Simulation summary

formula	space group	case	observed	theory	remark	result
SrSn$_{2}$O$_{3}$	Pcca	(010) slab, terminated by 2 Sn over 3 O	-	r2SCAN+rVV10	-	shift of the outer Sn atoms toward the vacuum, relative to the slab midplane 0.01 Å
Y$_{4}$Al$_{4}$O$_{11}$	P1	V$_{O}$ center, Wyck. 1a, frac. coords. 0.22 0.84 0.71	-	r2SCAN with HSE06 band edges	The perfect crystal gains by a distortion that a defect or a carrier set off in another calculation, so it is probably unstable at 0 K, and these numbers are for the undistorted form	N$_{unpaired}$ (q = +1) 1; N$_{unpaired}$ (q = 0) 0.00; N$_{unpaired}$ (q = -1) 1; N$_{unpaired}$ (q = -2) 0.00
Ba5P4	Cmce	electrons	-	r2SCAN with spin–orbit coupling	The undoped crystal's own electrons and holes change the coefficient by 10 μV/K or more up to 10¹⁸ per cm³ at 900 K, and the second set's often at heavier doping and lower temperature too. Those values hang on the gap, and on giving electrons and holes the same relaxation time. r2SCAN usually makes a gap too narrow. HSE06 gives these bands a gap of 1.52 eV	Seebeck coefficient S at T = 600 K and doping concentration 1e+18 cm⁻³ -776 uV/K; Seebeck coefficient S at T = 600 K and doping concentration 1e+19 cm⁻³ -578 uV/K; Seebeck coefficient S at T = 600 K and doping concentration 1e+20 cm⁻³ -379 uV/K; Seebeck coefficient S at T = 600 K and doping concentration 1e+21 cm⁻³ -178 uV/K
Ni$_{4}$Rh$_{3}$Cu	I4/mmm	-	-	r2SCAN	-	interband contribution to ε$_{2}$ at 0.5 eV 131; interband contribution to ε$_{2}$ at 0.75 eV 112; interband contribution to ε$_{2}$ at 1 eV 64; interband contribution to ε$_{2}$ at 1.25 eV 51; interband contribution to ε$_{2}$ at 1.5 eV 40; interband contribution to ε$_{2}$ at 2 eV 26
CeBi2MnO6	R3, rhombohedral	-	-	HSE06	-	largest absolute integrated magnetization in any Mn atomic sphere 4.24 Bohr magnetons
Al(111) (Fm$\bar{3}$m)/Ba$_{5}$Ta$_{4}$O$_{15}$(0001) (P$\bar{3}$m1) Schottky contact	-	-	-	r2SCAN+rVV10 with HSE06 band edges	this method failed a lab check: a barrier's change between two metals on one substrate	n-SBH 0.452 eV; p-SBH 3.90 eV
CsRbGd2S4	P-6m2	-	-	r2SCAN+rVV10	-	spacing between the uppermost valence band and the next one of like spin 0.00 eV
BaAs$_{2}$	Pc	N$_{As}$ center, 2a site (0.9, 0.35, 0.71), most favorable growth conditions for the defect	-	r2SCAN+rVV10 with HSE06 band edges	-	formation energy with the Fermi level at midgap 1.97 eV
CuZnFe$_{4}$O$_{8}$	F$\bar{4}$3m	-	Cu0.5Zn0.5Fe2O4 (alloy, Fd-3m): saturation moment per atom = 0.671 μB	r2SCAN+U	-	net magnetization 0.00 μ_B/atom
PrIrTe	F$\bar{4}$3m	-	-	HSE06	4f levels left out	calculated lowest direct bandgap 0.32 eV
BaPdCu	P$\bar{6}$m2	-	-	r2SCAN	-	absolute value of eQV_zz/h at the palladium nucleus 123 MHz; frequency of the uppermost Pd NQR line 36.9 MHz; Cu-site V$_{zz}$ 5.89 ×10²¹ V/m²; quadrupole asymmetry parameter for copper 0.00; absolute value of eQV_zz/h at the copper nucleus 31.3 MHz; frequency of the uppermost Cu NQR line 15.7 MHz
HfRhPdCu	Pmmm	-	-	r2SCAN	-	Fermi-level DOS projected onto Hf 5d orbitals (per eV per Hf atom) 0.29; Fermi-level DOS projected onto Rh 4d orbitals (per eV per Rh atom) 0.053; Fermi-level DOS projected onto Pd 4d orbitals (per eV per Pd atom) 0.035; Fermi-level DOS projected onto Cu 3d orbitals (per eV per Cu atom) 0.056